DFT results

CsHfMnS$_3$ in Cmcm, #63
functional: r²SCAN
ΔH$_f$: -1.53 eV per atom

Zr3Ti4 in P63/m
functional: r²SCAN
average partial charge on zirconium by Bader partitioning: -0.30 e

ordered Y$_2$In$_{0.5}$Ga$_{0.5}$ in P2$_1$/m, #11
functional: r²SCAN
first-neighbor distance r(Y–Ga): 2.88 angstrom
first-neighbor distance r(Y–In): 3.12 angstrom

MgGa2TeSe3 in P1
functional: r2SCAN+rVV10
m$_e$* at 11° from [11$\bar{1}$]: 0.20 m_e
m$_e$* at 12° from [1$\bar{1}$0]: 0.21 m_e
m$_e$* at 20° from the ab-plane normal: 0.28 m_e

CuIn3Te5 in C2
functional: r2SCAN+rVV10
density: 5.85 g/cm3
decomposition energy (negative if stable): -2 meV atom⁻¹
E$_{coh}$ per atom: 3.12 eV per atom
measured: CuIn3Te5 (sphalerite, F-43m): density = 5.94 g/cm³ (experimental, not X-ray)

FeNi$_2$RuY$_4$ in I4/mmm, #139, biaxial ε$_∥$ = -2.25%, (110) plane
functional: r²SCAN
density of states within about 0.2 eV of the Fermi energy: 0.382 states/eV per atom
strain energy per atom: 12.61 meV atom⁻¹
average in-plane stress (tensile positive): -4.869 GPa

NbPRu in F$\bar{4}$3m, #216
functional: PET-MAD-S 1.6 (machine-learned potential)
ΔH$_f$: -0.65 eV per atom

AlGa$_3$SSe$_3$ in P3m1, #156, biaxial ε$_∥$ = +1.5%, (0001) plane
functional: rev-vdW-DF2
atomic volume: 24.7 Å^3/atom